Computed values

1. NiGe (nickel germanide) in C2/m, (31-2) surface, outermost layer 2 Ge, subsurface Ni: r2SCAN E_surf 1.3 J m⁻²
2. Ge2Y(170) surface in Cmmm: PBEsol E_surf 0.8 J m⁻²